Simulation summary

We ran PBEsol on As substituting for O (site 2 of 2) in Cu4O3 (space group I41/amd) (16.7% As) and found that its cell parameter along the c axis is 10.02 Å, its ⟨d⟩ from the doped site to its 4 NNs is 2.269 Å and its relative change in volume per atom is 5.369 %. When rhombohedral MnCr₄Te₈ (space group R3̄m) is calculated with r²SCAN+rVV10, the free-carrier plasma frequency is 2.37 eV, the rms Fermi velocity ⟨v_F²⟩^(1/2) is 4.26 ×10⁵ m/s, the resistivity–mean free path product (ρλ) is 41.3 ×10⁻¹⁶ Ω m², the plasma frequency along the direction where it is lowest is 1.86 eV, the Drude plasma energy (maximum over directions) is 2.59 eV and the resistivity scaling figure of merit ρλ for the best axis is 34.3 ×10⁻¹⁶ Ω m². We ran r²SCAN+rVV10 on triclinic C₂₀H₈NiS₁₂ (space group P1̄) and found that its reflectivity for light of wavelength 450 nm is 17 %, its reflectivity for light of wavelength 550 nm is 17 %, its reflectivity for light of wavelength 633 nm is 15 % and its reflectivity for light of wavelength 650 nm is 14 %. We ran dielectric-dependent PBE0 on amorphous Ga0.6Al0.4O1.5 on InP (remark: a learned potential made the glass; this method failed its lab check) and found that its calculated insulator band gap is 5.384 eV. When H in an interstitial position (Hᵢ) in monoclinic niobium dioxide (space group P2₁/c) is calculated with HSE06 (remark: further charges may be stable), the transition level (+1/−1) above Ev is 1.15 eV and the transition level (+1/−1) below Ec is 0.03 eV. When trigonal HfSn₃SSe₇ (space group P3m1) (under biaxial strain of +2.4% in the (0001) plane, other dimensions fixed) is calculated with r²SCAN+D3(BJ), the lowest zone-centre optic mode frequency (negative when imaginary) is 13.15 1/cm. When triclinic InSe₃ (space group P1) (for T = 300 K) is calculated with r²SCAN+rVV10, the frequency at 50% cumulative lattice thermal conductivity for 100 nm grains is 30 1/cm and the frequency at 90% cumulative lattice thermal conductivity for 100 nm grains is 79 1/cm. When cubic MgScPdCu (space group F4̄3m) is calculated with r2SCAN, the formation energy is -0.52 eV atom⁻¹. We ran r²SCAN+U on orthorhombic Cs₂CoO₃ (space group Cmce) and found that its modulus of rigidity is 14.7 GPa, its elastic modulus is 38.1 GPa, its Poisson's ratio is 0.30, its crystallographic density Dx is 4.76 g/cc, its bulk modulus is 30.2 GPa and its elastic anisotropy index Aᵁ is 1.3. We ran HSE06 on Ba2AgAuSb2 (space group P-6m2) (remark: doubtful: it includes the strain energy of another functional's geometry) and found that its formation energy is -0.98 eV atom⁻¹. When BaSnI4 (space group C2/m) is calculated with r²SCAN+rVV10, the m*h,b is 0.77 m0, the hole band mass in a direction inclined at 17° to [100] is 0.84 m0 and the hole eff. mass (17° from ab-plane normal) is 3.3 m0. We ran PBEsol on chalcopyrite zinc silicon nitride ((110) in-plane biaxial strain of +1%) and found that its lowest zone-centre optic mode frequency (negative when imaginary) is 175.4 1/cm, its mean electronic dielectric constant ε∞ is 5.298 and its mean long-wavelength refractive index is 2.302. In the lab, ZnSiN2 (Pna21) shows a refractive index of 2.205 (film, at 676.4 nm, along c, TE max guided mode, assumed to be n_z). When the ZrSi2-type HfGe₂(010)/orthorhombic Bi₂GeO₅(100) interface is calculated with r²SCAN+rVV10 (remark: this method failed a lab check: work of separation), the ideal work of separation is 2.53 J m⁻². We ran r2SCAN on hexagonal Y₃NiAl₅ (space group P6̄2m) and found that its reflectivity for light of wavelength 450 nm is 48 %, its reflectivity for light of wavelength 550 nm is 52 %, its reflectivity for light of wavelength 633 nm is 56 % and its reflectivity for light of wavelength 650 nm is 56 %. We ran r2SCAN on cubic Ti₆AuSb (space group Pm3̄) and found that its Ti-site μ_spin magnitude (incl. SOC) is 0.18 μ_B. When tetragonal MnFeZn₆ (space group P4/mmm) is calculated with r2SCAN, the average Bader charge of Mn is 0.44 e, the average Bader charge of Fe is 0.12 e and the average Bader charge of Zn is -0.09 e.